Calculated properties

r2SCAN+U predicts that ZnCoGe2O6 (space group P-1) has a Neel temperature of 13 K, a mean field temperature of 24 K, a Curie Weiss temperature of 10 K, a magnon bandwidth of 7.1 meV, a fastest magnon speed of 0.96 km/s and a slowest magnon speed of 0.58 km/s.

r2SCAN+U predicts that CrKF3 (space group No. 140) has a Neel temperature of 95 K, a mean field temperature of 158 K, a Curie Weiss temperature of 125 K, a magnon bandwidth of 39 meV and a fastest magnon speed of 3.0 km/s. When CrKF3 (I4/mcm) is measured, the Néel temperature is 46 K (magnetic susceptibility) and the Curie-Weiss temperature is 0 K (fitted 85-350 K).